Calculated properties

Cs2H2TeSe (space group P1) by DFT-HSE06 -> unit cell volume 230.5 Å³, number of formula units Z 1
Li3K5O4 (space group P-43m, no. 215) by DFT-PBEsol -> unit cell volume 207.1 Å³, number of formula units Z 1
Pt6WTa (space group P-6m2, no. 187) by vdW-DF -> unit cell volume (8 atoms) 130.4 Å³, volume per atom 16.30 Å³
Ni3InN (space group Pm-3m) by DFT-r2SCAN -> unit cell volume 56.50 Å³, number of atoms in the cell 5, volume per atom 11.30 Å³
TlAg2Se2 (space group I4/mmm, no. 139) by vdW-DF-cx -> unit cell volume (10 atoms) 241.0 Å³
Ga4In3P3Sb4 (space group R3m, no. 160) by DFT-r2SCAN -> unit cell volume (hexagonal axes, Z = 3) 1160 Å³
Fr2PI5 (space group I4mm, no. 107) by PET-MAD-S 1.6 (machine-learned potential) -> unit cell volume (16 atoms) 769.2 Å³
Li2RbSb (space group R-3m, no. 166) by DFT (LDA) -> unit cell volume (hexagonal axes) 332.1 Å³, number of atoms in the cell 12
Mg3NF3 (space group Pm-3m, no. 221) by DFT-r2SCAN -> unit cell volume 74.41 Å³, number of formula units Z 1
GeCO4 (space group P4/nbm, no. 125) by DFT (LDA) -> unit cell volume 87.79 Å³, number of atoms in the cell 12
Sn4Cs4BrCl11 (space group Pm, no. 6) by DFT-r2SCAN -> unit cell volume 658.7 Å³, number of formula units Z 1
Rb2Li2TeSe (space group Imma) by DFT-HSE06 -> unit cell volume 712.9 Å³, number of formula units Z 4
Zn2CdMg2S5 (space group R3m, no. 160) by DFT-PBEsol -> unit cell volume (hexagonal axes) 648.8 Å³, number of formula units Z 3
Ag2HgSiSe4 (space group Pmn21) by DFT-r2SCAN -> unit cell volume 413.0 Å³, number of atoms in the cell 16
Mn3Ba2Rb2TeO12 (space group P-3m1, no. 164) by r²SCAN+U -> unit cell volume 296.6 Å³, number of atoms in the cell 20
AuVTi2 (space group P4/mmm, no. 123) by DFT-PBEsol -> unit cell volume 61.65 Å³, number of formula units Z 1, volume per atom 15.41 Å³
ScCuS2 (space group P3m1, no. 156) by r²SCAN+rVV10 -> unit cell volume 71.60 Å³, number of formula units Z 1
HfSiC2 (space group R3m, no. 160) by DFT-PBE -> unit cell volume (hexagonal axes) 160.4 Å³, number of atoms in the cell 12
KTaO3 (space group Pm-3m) by DFT-r2SCAN -> unit cell volume 63.80 Å³, number of atoms in the cell 5
LuFe2Si2 (space group I4/mmm, no. 139) by DFT-PBEsol -> unit cell volume (10 atoms) 140.4 Å³, volume per atom 14.04 Å³
WMg3S6 (space group Fm-3m, no. 225) by DFT-r2SCAN -> unit cell volume (Z = 4) 859.7 Å³
Al4Fe15Ge4O32 (space group R3, no. 146) by DFT-r2SCAN -> unit cell volume (hexagonal axes) 1713 Å³, number of atoms in the cell 165
Sc2Co2GeSi (space group P4mm) by MACE-MPA-0 (machine-learned potential) -> unit cell volume 94.99 Å³, number of formula units Z 1
Rb3AuGe4 (space group Pmmn) by DFT-PBE -> unit cell volume (Z = 2) 553.0 Å³, volume per atom 34.56 Å³